Simulation summary

ZrSe2 (P-3m1) by PBE+D3(BJ) => unit-cell volume 72.96 Å³, number of atoms in the cell 3
CsBeP (P4/nmm, no. 129) by PET-OMat-S+D3(BJ) (machine-learned potential) => unit cell volume 139.5 Å³, number of atoms in the cell 6, volume per atom 23.25 Å³